Calculated properties

At the r2SCAN meta-GGA level, Cl12NSc7 [R-3, no. 148] shows a bulk modulus B of 34 GPa.
According to GGA-PBEsol, Sc3Sn [Pm-3m, no. 221] has a bulk modulus B of 70 GPa.